MgAuGa₂ in P6₃/mmc, hexagonal | r2SCAN | net moment 0.00 μB/formula unit
Hg4CdO4 in C2/m | r²SCAN+rVV10 | net moment per formula unit 0.00 μB
PdGa in Pm3̄m, cubic | r2SCAN | net moment m per formula unit 0.00 μB
MgFe₂B₂ in I4/mmm, tetragonal | r²SCAN+rVV10 (remark: not the ground state) | net magnetic moment 2.85 μB per formula unit